First-principles data

formula & space group & system & functional & remark & result \\
\hline
tetragonal AgTi2ZrN & P4/mmm, tetragonal & - & r2SCAN meta-GGA & - & spin-wave bandwidth 198 meV \\
Fm-3m NaCl(110) on Cmce BaSiN2(010) & - & - & r2SCAN+rVV10 with HSE06 band edges & - & valence band offset ΔE$_v$ (positive if lower in BaSiN$_2$) -4.09 eV; conduction band offset ΔE$_c$ (positive if lower in BaSiN$_2$) -1.54 eV \\
La3Bi7 & Cmmm & - & r2SCAN+rVV10 & - & ω$_p$ 4.44 eV; rms band velocity at the Fermi level 6.74 ×10⁵ m/s; product of resistivity and mean free path 18.6 ×10⁻¹⁶ Ω m²; plasma frequency along the direction where it is lowest 3.59 eV; ω$_p$,max 5.18 eV; product of resistivity and electron mean free path along the most favourable axis 14.5 ×10⁻¹⁶ Ω m² \\
RaLuFe4O7 & P1 & - & r2SCAN+U shifted to the HSE06 gap & - & theoretical optical absorption onset relative to E$_g$ 0.08 eV; linear absorption coefficient (direct transitions, 589 nm) 0.00 per μm; ideal solar cell efficiency for a 0.5 μm thick absorber with direct absorption only 15.6 % \\
Cu2FeCrO4 & P-3m1 & - & r2SCAN+U & - & energy above hull (E$_{hull}$) 8 meV atom⁻¹; ρ$_{calc}$ 5.54 g/cm3 \\
monoclinic intermetallic TaTiMo$_2$ & C2/m & - & DFT (PBEsol) & - & lowest zone-center optical phonon frequency (negative if imaginary) 138.3 cm⁻¹; electron-phonon coupling parameter 0.698; electron MFP at 300 K 4.608 nm \\
orthorhombic MgAg$_2$SiSe$_4$ & Pmn2$_1$ & - & PET-MAD-S 1.6 (machine-learned potential) & - & K$_0$ 47 GPa \\
β-Si3N4 & P63/m & Mg on Si's site next to P on Si's site & HSE06 hybrid DFT & - & metastable ε(2-/1-) − E$_v$ 5.68 eV; metastable E$_c$ − ε(2-/1-) 0.10 eV; metastable ε(3-/2-) − E$_v$ 4.25 eV; metastable E$_c$ − ε(3-/2-) 1.53 eV \\
film of Ni(100) (Fm-3m) on CaMnO$_3$(010) (Pnma) & - & - & r2SCAN+rVV10 & - & shortest interatomic distance across the interface 1.87 Å; interface dipole -1.06 eV \\
Sc5IrGa4 & P4/mmm & - & r2SCAN meta-GGA & - & unscreened intraband plasma energy 3.26 eV; smallest principal Drude plasma energy ħω_p 2.54 eV; lowest bulk plasmon energy 14.34 eV; Q$_{LSP}$ (−ε′/ε″) at 633 nm 0.04; solar absorptance of an opaque sample 42 %; visible light transmission (VLT) through a 10 nm film 20 % \\
rhombohedral ordered K$_{0.5}$Na$_{0.5}$Cl & R-3m & - & r2SCAN+rVV10 & - & rigidity modulus 13 GPa; modulus of elasticity 34 GPa \\
tetragonal intermetallic ScTi$_2$Co$_3$ & P4/mmm & - & r2SCAN meta-GGA & - & average volume per atom 14.1 Å³/atom \\
film of ZrW$_2$(111) (Fd-3m) on MoS$_2$(0001) (R3m) & - & - & r2SCAN+rVV10 & - & shortest interatomic distance across the interface 2.46 Å; interface dipole -1.56 eV \\
rhombohedral rhodium scandium aluminum sulfide (RhSc$_2$AlS$_6$) & R-3 & - & DFT-LDA & doubtful: it includes the strain energy of another functional's geometry & ΔE$_{mix}$ vs. R-3 RhAl$_3$S$_6$ and R-3 RhSc$_3$S$_6$ 34.03 meV atom⁻¹ \\
WC on 6H-SiC(000-1) & - & - & r2SCAN meta-GGA & - & interfacial energy γ 3.01 J/m^2 \\
C17H16ClCuN3O2 & P21 & - & r2SCAN+rVV10 & - & mean net atomic charge of N from Bader analysis -1.26 e; mean net atomic charge of H from Bader analysis 0.12 e; mean net atomic charge of Cu from Bader analysis 1.10 e; mean net atomic charge of C from Bader analysis 0.23 e; mean net atomic charge of O from Bader analysis -1.25 e; mean net atomic charge of Cl from Bader analysis -0.67 e \\
AgIn2SbTe2 & I-4m2 & at 300 K & r2SCAN+rVV10 & - & median mean free path of heat carriers 35 nm; v$_{median}$ of heat-carrying phonons 1.5 km s⁻¹; median τ$_{ph}$ (heat carriers) 21 ps \\
film of ZnSiAs$_2$(110) (I-42d) on ZnAs(010) (Pbca) & - & - & r2SCAN+rVV10 & - & ideal work of separation 1.10 J/m^2; shortest interatomic distance across the interface 2.32 Å; interface dipole 0.157 eV \\
BaLi4P2 & R-3m & - & r2SCAN meta-GGA & - & average volume per atom 19.1 Å³/atom \\
trigonal SrTlRbCl6 & P-31c, trigonal & - & r2SCAN+rVV10 & - & energy separation between the two highest valence bands 0.00 eV \\
tetragonal ordered Zr$_{1.5}$Ti$_{0.5}$Pd & P4mm & - & r2SCAN meta-GGA & - & DOS at the Fermi level 0.67 per eV per atom \\
PbCuAs2O7 & P21/c & - & r2SCAN+U & - & average volume per atom 13.9 Å³/atom \\
tetragonal hafnium vanadium oxide (HfVO$_4$) & I4$_1$md & - & r2SCAN+U & - & energy above hull (E$_{hull}$) 84 meV atom⁻¹; ρ$_{calc}$ 7.22 g/cm3; formation energy with SOC -3.097 eV per atom \\
orthorhombic Ag$_3$PS$_4$ & Pmn2$_1$ & under +6.75% shear between [001] and [010] & DFT (PBEsol) & - & electron effective mass m* 0.20 mₑ \\